| crystal | symmetry | case | method | remark | result | measured |
|---|---|---|---|---|---|---|
| CsCuCdS$_2$ | No. 8 | - | r²SCAN | - | heat of formation -0.85 eV atom⁻¹ | - |
| NaMnTe$_2$ | No. 7 | - | r²SCAN | - | density ρ 4.48 g/cm3; E$_{compound}$ − E$_{competing}$ phases 160 meV per atom; cohesive energy (E$_{coh}$) 2.80 eV atom⁻¹; electronic density of states at the Fermi level N(E$_F$) 0.17 per eV per atom | NaMnTe2 (P3m1): density = 4.068 g/cm³ (single crystal, X-ray density, single-crystal X-ray diffraction) |
| cubic NbC | - | - | LDA | - | electronic DOS in a window of about ±0.2 eV centered on the Fermi energy 0.357 states/eV per atom; average v$_F$ 8.247 10⁵ m/s | - |
| antifluorite Rb$_2$Te | - | -3% axial strain in the [001] direction | r²SCAN | - | energy difference ΔE with respect to the unstrained lattice 2.225 meV per atom; uniaxial stress (tension positive) -0.442 GPa | - |
| PtSiSb | No. 198 | - | r²SCAN | - | heat of formation -0.39 eV atom⁻¹ | - |
| Sr$_2$YN$_2$ | No. 164 | - | GGA-PBEsol | - | density ρ 4.46 g/cm3; electronic density of states at the Fermi level N(E$_F$) 0.17 per eV per atom | - |
| MnFe$_2$Sb$_2$O$_{10}$ | No. 5 | - | r²SCAN+U | the magnetic order is undecided | magnetic moment per atom 0.00 μ_B/atom | - |
| ordered In$_{0.75}$Al$_{0.25}$N | No. 166 | - | GGA-PBEsol | - | wavenumber of the lowest-lying optical phonon at the Brillouin zone centre (negative if imaginary) 91.88 1/cm; isotropic average of the lattice thermal conductivity tensor at 300 K 5.992 W/(m·K); κ$_{ph}$(300 K) perpendicular to the c axis 6.296 W/(m·K); c-axis lattice thermal conductivity at 300 K 5.385 W/(m·K); average lattice thermal conductivity of the isotopically pure crystal at 300 K 5.996 W/(m·K) | - |
| Ba2B3S6F | P-6c2 | - | HSE | without LO-TO splitting | top zone-centre optical mode 956 1/cm | - |
| CaMgPb | No. 129 | - | GGA-PBE | - | computed band gap 0.00 eV | - |
| Ca$_3$BN$_3$ | No. 123 | - | HSE | - | heat of formation -1.08 eV atom⁻¹ | - |
| Sc$_4$Ni$_3$Ge$_4$ | No. 12 | - | r²SCAN | - | density ρ 6.06 g/cm3; E$_{compound}$ − E$_{competing}$ phases 63 meV per atom; cohesive energy (E$_{coh}$) 4.94 eV atom⁻¹; electronic density of states at the Fermi level N(E$_F$) 0.53 per eV per atom | - |